Pt$_5$Pd$_3$ in R$\bar{3}$m, No. 166 was studied in BEEF-vdW, where its cell volume V (hexagonal axes, Z = 3) equals 379.3 Å³.
In(IO3)3 in R-3 was studied in r²SCAN, where its cell volume V (hexagonal axes, 78 atoms) equals 1196 Å³.
Within PET-OMat-S (machine-learned potential), Nb$_2$WCo$_4$Ag in Pmmm, No. 47 is found to have a cell volume V (8 atoms) of 110.5 Å³ and a volume per atom of 13.81 Å³.
Y3HfO6 in P21/m was studied in GGA-PBEsol, where its cell volume V equals 256.4 Å³ and its number of atoms in the cell equals 20.